Computed values

crystal	functional	remark	thermal conductivity κ at 600 K [W/m-K]
non-crystalline CaMg (atomic ratio Ca:Mg = 55:45)	r2SCAN meta-GGA	a learned potential made the glass; this method failed its lab check	22.5